CoNiInSb in Pmma, #51 by r2SCAN meta-GGA -> density of states within about 0.4 eV of the Fermi level 0.541 states/eV per atom, spin polarisation near the Fermi level -19.10 %, largest spin moment on one atom 1.310 μB
CeCu2In in Fm-3m, #225, V_In^0 defect, 32-atom supercell by HSE06 hybrid DFT (remark: doubtful: the run may have ended in a false, metastable or unconverged electronic or spin state) -> density of states within about 0.4 eV of the Fermi level 0.480 states/eV per atom, spin polarisation near the Fermi level 6.57 %, net spin moment of the cell 6.469 μB
Sr3Rh7Cu2 in R-3m, #166, at 10 GPa by AM05 -> density of states within about 0.4 eV of the Fermi level 1.128 states/eV per atom
Ba8InN4 in R-3m, #166, constrained to the Sr8InN4 lattice by GGA-PBEsol (remark: doubtful: the average over energy may be far from the value at the Fermi level itself, and can even change the other way) -> density of states within about 0.4 eV of the Fermi level 0.569 states/eV per atom
FeAl6Ge2 in P31m, #157 by HISS (remark: doubtful) -> density of states within about 0.4 eV of the Fermi level 0.205 states/eV per atom
Ti6InBi in Amm2, neutral In-on-Ti antisite (site 4 of 4), 32-atom cell by GGA-PBEsol -> density of states within about 0.4 eV of the Fermi level 1.188 states/eV per atom
Au8OF6 in R-3, #148 by r2SCAN+D3(BJ)-ATM -> density of states within about 0.4 eV of the Fermi level 0.370 states/eV per atom
CaNbIr2Al in I-4m2, #119, Sn_Al defect, 1/5 substitution by DFT-LDA -> density of states within about 0.4 eV of the Fermi level 0.749 states/eV per atom
L10 CoPt, Au_Co defect, 1/16 substitution by N12 -> density of states within about 0.4 eV of the Fermi level 1.246 states/eV per atom, spin polarisation near the Fermi level -59.49 %, net spin moment of the cell 32.77 μB, largest spin moment on one atom 1.815 μB
L12 Pt3Ag in Pm-3m by MS2 -> density of states within about 0.4 eV of the Fermi level 0.848 states/eV per atom
Sc3IrCuNiAl3 in P-62m, #189 by r2SCAN meta-GGA -> density of states within about 0.4 eV of the Fermi level 0.764 states/eV per atom
Sr6ZnAl in Cmmm, #65 by vdW-DF-cx -> density of states within about 0.4 eV of the Fermi level 0.909 states/eV per atom